{"compound": "kotoite-type cadmium orthoborate", "method": "r2SCAN", "electron effective mass m* [m0]": 0.38}
{"compound": "CsMo2I2Br5", "space_group": "I-42d, no. 122", "method": "r²SCAN+U+rVV10", "highest magnetic moment on any atom [Bohr magnetons]": 2.25, "μ0M [T]": 0.00, "ferromagnetic stabilization energy relative to the lowest competing magnetic order [meV per magnetic atom]": -22}